Computed values

Crystal, Symmetry, Functional, Cell volume (12 atoms) [Å³], Volume per atom [Å³]
ZrGeO4, #65, SG4, 133.4, 11.11